r2SCAN+rVV10 with HSE06 band edges predicts that a H(i) center in monoclinic Cu2HgSiTe3Se (space group Cm, monoclinic) (in the growth environment that most promotes this defect) has a formation energy with Fermi level in mid gap of 1.64 eV.
HSE06 + SOC predicts that the Si0.96875Sn0.03125–Si0.625Ge0.375 heterointerface on Si(001) has an electron barrier from the first layer into the second of 0.138 eV, a hole barrier from the first layer into the second of -0.252 eV, a calculated first layer's gap of 0.971 eV and a calculated second layer's gap of 0.856 eV.
r²SCAN predicts that tetragonal intermetallic BaCa2RhIn (space group P4/mmm, tetragonal) has a permittivity at 633 nm (ε1) of 0.67 and a permittivity at 633 nm (ε2) of 12.
r²SCAN gives orthorhombic intermetallic Gd3Sn7 (space group Cmmm, orthorhombic) a colour CIELAB (L*) of 83, a colour CIELAB (a*) of 1, a colour CIELAB (b*) of -1 and a colour CIELAB (C*) of 1.